DFT (r2SCAN) predicts that Ca2Ni3RuAs4 (P-4m2) has a unit cell volume (Z = 1) of 164.9 Å³.
DFT (r2SCAN) predicts that Sn$_4$RhLa$_2$ (Amm2) has a unit cell volume of 378.9 Å³ and a number of formula units Z of 2.